| Crystal | Symmetry | Theory | Number of electrons in occupied 5p states per Ba atom | EF-referenced center of mass of the occupied Ba 5p partial DOS [eV] | Number of electrons in occupied 4s states per Ga atom | EF-referenced center of mass of the occupied Ga 4s partial DOS [eV] | Number of electrons in occupied 4p states per Ga atom | Number of electrons in occupied 6s states per Bi atom |
|---|---|---|---|---|---|---|---|---|
| BiGaBa2As | P21/m | r2SCAN+rVV10 | 6.0 | -13.96 | 1.3 | -6.66 | 2.3 | 1.7 |